Calculated properties

- MoTa2CN2 (#40): r²SCAN-L DOS within ~0.4 eV of E_F 0.218 states/eV per atom
- Pd8Rh (#139): DFT (r2SCAN) V/N 14.8 Å3/atom
- BaMn3RuF11 (P63): DFT (r2SCAN) formation energy -2.88 eV atom⁻¹
- C6H8B2O4 (#2), (010) in-plane biaxial strain of -1.2%: N12-SX (remark: doubtful) hole effective mass (harmonic mean over directions) 1.626 m0